Calculated properties

Task: estimate the r2SCAN+rVV10 result for Gd1 Li1 Pb1 Se3 (C2/m, monoclinic).
Answer: magnetic moment 0.00 μB/atom

Task: estimate the r2SCAN+U result for Ag2 F6 Pu1 (Immm, orthorhombic).
Answer: magnetic moment 0.44 μB/atom

Q: What does r²SCAN give for Ta4Ni2O (Fd-3m)?
A: The magnetic moment is 0.00 μB/atom.

Task: estimate the r²SCAN result for Be2 C2 Ti1 (Pnnm, orthorhombic).
Answer: magnetic moment 0.00 μB/atom

Task: estimate the r2SCAN+rVV10 result for Ba2 N5 W2 (C2/m, monoclinic).
Answer: magnetic moment 0.00 μB/atom

Task: estimate the r²SCAN result for Rb2 Rh3 S4 (Fmmm, orthorhombic).
Answer: magnetic moment 0.00 μB/atom

Task: estimate the HSE06 result for the (10-11) face of Ni1 Rh4 Si2 (R-3m, rhombohedral) (10.3 Å thick film).
Answer: magnetic moment 0.31 μB/atom

Task: estimate the r²SCAN result for Ti3VFe8 (R3m).
Answer: magnetic moment 1.03 μB/atom

Q: What does HSE06 give for Ca2 Ho1 O6 Ta1 (P21/c, monoclinic) (remark: 4f moments left out)?
A: The magnetic moment is 0.00 μB/atom.

Task: estimate the r²SCAN result for Al1 B32 In15 Ir32 (C2/m, monoclinic).
Answer: magnetic moment 0.00 μB/atom

Q: What does r²SCAN give for Br1 Eu1 O3 Se1 (Pnma, orthorhombic)?
A: The magnetic moment is 0.00 μB/atom.

Q: What does r²SCAN give for cubic Laves phase CePt2?
A: The magnetic moment is 0.34 μB/atom.